First-principles data

With r2SCAN, we obtain for Sc4ZnGa in C2/m a net magnetization of 0.00 μ_B/atom. With r2SCAN, we obtain for Ca$_{3}$LaIn$_{4}$ intermetallic in P4/mmm a D(E$_{F}$) of 0.48 per eV per atom.